body-centered cubic Ba was studied in PBEsol+SOC, where its volume of the unit cell equals 116.0 Å³, its number of atoms in the cell equals 2 and its volume per atom equals 57.99 Å³. Within r2SCAN+U, ZnFeRhO₄ in Imma is found to have a volume of the unit cell of 304.1 Å³ and a number of atoms in the cell of 28. TiNi₅ in Cmmm was studied in HSE03, where its volume of the unit cell (Z = 2) equals 133.0 Å³ and its volume per atom equals 11.09 Å³. Within HSE06, LiHg₂BSe₄ in I4̄ is found to have a volume of the unit cell (Z = 2) of 367.4 Å³.